First-principles data

Crystal & Space group & System & Theory & Remark & Result \\
\hline
ScI₃O₉ & P6₃ & - & r2SCAN & - & net spin moment 0.0 μ_B/atom \\
WHfN₂ & P6̄m2 & - & PET-OMat-S (machine-learned potential) & - & volume 11 Å³/atom \\
GaPdLi₂ & F4̄3m & - & PBEsol & - & second-order elastic constant C44 57.52 GPa; Voigt-Reuss-Hill Poisson ratio ν_VRH 0.319 \\
CaK₂P₄O₁₂ & I4̄ & - & r2SCAN & - & net spin moment 0.0 μ_B/atom \\
ordered HgS₀.₅Te₀.₅ & P3m1 & - & PBEsol & without LO-TO splitting & maximum zone-center phonon frequency (no LO-TO splitting) 237 cm⁻¹ \\
AlInGa2S6 & R3 & - & SCAN & doubtful: it includes the strain energy of another functional's geometry & ΔHf -0.8 eV atom⁻¹ \\
tetragonal BiOBr & - & - & r²SCAN+rVV10 & - & frequency of the softest optical mode at the Brillouin-zone center 62 cm⁻¹; max. Gamma-point phonon frequency (incl. LO/TO splitting) 526 cm⁻¹ \\
AlB2-type VB₂ & - & uniaxially strained by +1.5% along [112̄0], zero transverse strain & PBEsol & - & lowest zone-center optical phonon frequency (negative if imaginary) 466.2 cm⁻¹; electron-phonon coupling strength λ 0.317; electron mean free path at 300 K 9.446 nm \\
Sc2InCl2F5 & Amm2 & - & r²SCAN+rVV10 & - & ΔHf -3.4 eV atom⁻¹ \\
Al2AsSb & P-4m2 & - & PBEsol & - & lowest zone-center optical phonon frequency (negative if imaginary) 74.26 cm⁻¹ \\
CuNa₂KO₂ & I4mm & 8 GPa & PBEsol & - & volume 14 Å³/atom \\
PaY₂NH₄ & R3m & - & r2SCAN & - & D_calc 7.15 g/cm3; energy above the convex hull of competing phases 85 meV/atom; energy of cohesion 4.55 eV atom⁻¹; electronic density of states at the Fermi level N(EF) 0.37 per eV per atom \\